When Cu2 K1 O4 Y1 (P4/mmm, tetragonal) is calculated with DFT-r2SCAN, the volume of the conventional unit cell is 104.1 Å³ and the number of formula units Z is 1. We ran DFT-r2SCAN on MgPt2 (P-62m) and found that its cell volume V is 92.60 Å³ and its number of formula units Z is 2. We ran DFT-PBE on B1 Rh2 (I4/mcm, tetragonal) and found that its volume of the unit cell (Z = 4) is 136.2 Å³. We ran DFT-PBEsol on half-Heusler LiZnAs (F-43m) and found that its unit cell volume (12 atoms) is 204.4 Å³ and its volume per atom is 17.03 Å³. We ran PBE+U on Cr1 Mn3 O16 P4 (Pm, monoclinic) and found that its volume of the conventional unit cell (24 atoms) is 285.8 Å³ and its volume per atom is 11.91 Å³. When F6 Li1 Mo1 V1 (R3, rhombohedral) is calculated with r²SCAN+U, the cell volume V (hexagonal axes, Z = 3) is 339.7 Å³. We ran DFT-PBEsol on Lu2Mn3NiGe4 (C222) and found that its unit cell volume (Z = 2) is 310.1 Å³ and its volume per atom is 15.51 Å³. We ran DFT-PBEsol on Bi1 Li1 Mg1 (P6$_{3}$mc, hexagonal) and found that its unit-cell volume is 150.6 Å³ and its number of atoms in the cell is 6. We ran DFT-PBEsol on Pd2PtNi5 (P4/mmm) and found that its cell volume (8 atoms) is 97.22 Å³. We ran r²SCAN+rVV10 on C20H13ClO2S (P-1) and found that its unit cell volume is 755.5 Å³ and its number of atoms in the cell is 74. We ran DFT-PBE on Sb2 Zn1 (Pa$\bar{3}$, cubic) and found that its cell volume (Z = 4) is 309.2 Å³. We ran r²SCAN+rVV10 on Cu3BO3 (C2/m) and found that its unit cell volume is 377.4 Å³, its number of formula units Z is 4 and its volume per atom is 13.48 Å³. We ran r²SCAN+rVV10 on Fe1 Ge1 Pd1 S4 Sn1 (Pc, monoclinic) and found that its unit cell volume is 566.7 Å³ and its number of formula units Z is 4. When AgAlTe$_{2}$ (silver aluminum telluride) (Amm2, orthorhombic) is calculated with DFT-r2SCAN, the unit cell volume is 997.0 Å³ and the number of atoms in the cell is 32. When Al1 Cd1 Ga1 Te4 (I$\bar{4}$, tetragonal) is calculated with HSE06+D3, the cell volume is 424.9 Å³ and the number of formula units Z is 2. We ran r²SCAN+U on ordered W$_{0.5}$Mo$_{0.5}$BO$_{3}$ (R$\bar{3}$, rhombohedral) and found that its unit cell volume (hexagonal axes) is 305.7 Å³, its number of atoms in the cell is 30 and its volume per atom is 10.19 Å³. When Pd1 Pt2 Ta1 (P2$_{1}$/m, monoclinic) is calculated with DFT-r2SCAN, the volume of the unit cell (16 atoms) is 246.6 Å³. When Sc1 Sn1 (Cmcm, orthorhombic) is calculated with DFT (LDA), the volume of the conventional unit cell is 177.6 Å³ and the number of formula units Z is 4. We ran DFT-r2SCAN on Fe1 P4 Si4 (P1, triclinic) and found that its unit cell volume (Z = 1) is 142.8 Å³ and its volume per atom is 15.87 Å³. We ran PET-OMAD-S (machine-learned potential) on BaPbMoWO8 (I-4) and found that its volume of the unit cell (24 atoms) is 375.2 Å³. When Mg4Pt2PdAg (R-3m) is calculated with DFT-PBEsol, the volume of the conventional unit cell (hexagonal axes) is 381.6 Å³ and the number of formula units Z is 3. We ran DFT-HSE06 on SnGe6Si (I-4) and found that its cell volume V is 382.0 Å³ and its number of formula units Z is 2. We ran DFT-r2SCAN on Cu1 Mn4 Nb5 (P4/mmm, tetragonal) and found that its cell volume (Z = 1) is 143.7 Å³. When Al1 Co7 (Fm$\bar{3}$m, cubic) is calculated with EAM (force field), the cell volume is 375.2 Å³ and the number of formula units Z is 4. When Ga3 N1 Se3 (P$\bar{6}$2m, hexagonal) is calculated with PET-OMat-S+D3(BJ) (machine-learned potential), the unit cell volume (7 atoms) is 192.4 Å³ and the volume per atom is 27.49 Å³. We ran DFT (LDA) on In1 N2 Tl1 (Cm, monoclinic) and found that its cell volume is 259.5 Å³ and its number of formula units Z is 4. When AgCu2PtO4 (Pnnm) is calculated with DFT-r2SCAN, the volume of the conventional unit cell (Z = 2) is 195.5 Å³. When Nd3 Te4 (I$\bar{4}$3d, cubic) is calculated with rVV10, the conventional cell volume is 898.0 Å³, the number of atoms in the cell is 28 and the volume per atom is 32.07 Å³. When Na1 S8 V4 (Cm, monoclinic) is calculated with DFT-r2SCAN, the unit cell volume (26 atoms) is 541.8 Å³. When cubic barium disilicide is calculated with DFT-r2SCAN, the unit cell volume (Z = 4) is 305.6 Å³ and the volume per atom is 25.47 Å³. We ran r²SCAN+rVV10 on Bi1 Na1 Ra1 (P$\bar{6}$2m, hexagonal) and found that its unit cell volume (9 atoms) is 349.3 Å³. We ran PET-OMat-S (machine-learned potential) on Au5 Sr1 (P6/mmm, hexagonal) and found that its unit-cell volume (6 atoms) is 131.5 Å³.